Calculated properties

According to HSE06 with spin-orbit coupling where it matters, at 300 K, NbBi3O7 (No. 20) has an electron density-of-states effective mass (HSE06) of 0.71 mₑ.

According to HSE06 with spin-orbit coupling where it matters, at 300 K, Ga2Be5N2S5 (No. 160) has an electron density-of-states effective mass (HSE06) of 0.45 mₑ.